crystal	space group	functional	result
α-germanium monosulfide	-	r2SCAN	volume of the conventional unit cell 176.9 Å³; number of formula units Z 4
SrCsSb	P4/nmm, #129	r2SCAN	volume of the conventional unit cell (Z = 2) 291.6 Å³
Ni$_2$Ac	I4$_1$/amd, #141	r2SCAN	volume of the conventional unit cell (Z = 4) 245.5 Å³
CsAuI4O12	P-1	r2SCANh	volume of the conventional unit cell 619.2 Å³; number of atoms in the cell 36; volume per atom 17.20 Å³
Pd$_3$Lu$_2$Ca	P4/mmm, #123	r2SCAN	volume of the conventional unit cell (6 atoms) 123.9 Å³; volume per atom 20.65 Å³
BaCa2Sn	Cmcm	PBEsol	volume of the conventional unit cell (Z = 4) 610.9 Å³
Sb	Pm-3m	rSCAN	volume of the conventional unit cell 29.68 Å³; number of atoms in the cell 1; volume per atom 29.68 Å³
SnGaAgSe$_4$	I$\bar{4}$, #82	r2SCAN+rVV10	volume of the conventional unit cell (Z = 2) 373.8 Å³
GaAlN2	Pmn21	MACE-MPA-0+D3(BJ) (machine-learned potential)	volume of the conventional unit cell 87.27 Å³; number of atoms in the cell 8
AuMg$_2$Ba	Cmcm, #63	PBEsol	volume of the conventional unit cell (16 atoms) 434.0 Å³
Sn$_4$Ge$_3$C	P$\bar{4}$3m, #215	PBEsol	volume of the conventional unit cell 199.1 Å³; number of atoms in the cell 8
PtNi$_9$W$_2$	I4/mmm, #139	r2SCAN	volume of the conventional unit cell 279.4 Å³; number of atoms in the cell 24; volume per atom 11.64 Å³